- orthorhombic Ta2ReB2 (001) surface (Pmmn, #59): RPBE (remark: on (001), nearest to Ta) barrier to splitting gaseous N2 in RPBE 0.01 eV